Calculated properties

Fe3Mn2Si3 (space group Ibam) | GGA-PBE | unit cell volume (Z = 4): 370.6 Å³
U2Os2Ir (space group Cmcm) | r²SCAN | unit cell volume: 346.8 Å³ | number of atoms in the cell: 20
Hf4Zr3N8 (space group C2/m) | r²SCAN | unit-cell volume: 371.7 Å³ | number of formula units Z: 2
MnFe6PtN2 (space group Fm-3m) | r²SCAN | unit cell volume (Z = 4): 451.6 Å³
In3AlN2P2 (space group Cm) | r²SCAN | unit-cell volume: 299.2 Å³ | number of atoms in the cell: 16
Cs2Ag2TiTe4 (space group P2) | PET-MAD-S 1.6 (machine-learned potential) | unit cell volume: 323.6 Å³ | number of atoms in the cell: 9
lanthanum niobate (space group I4_1/a) | GGA-PBEsol | unit cell volume: 331.0 Å³ | number of formula units Z: 4
IrPTe (space group Pbca) | GGA-PBEsol | unit cell volume (Z = 8): 445.9 Å³ | volume per atom: 18.58 Å³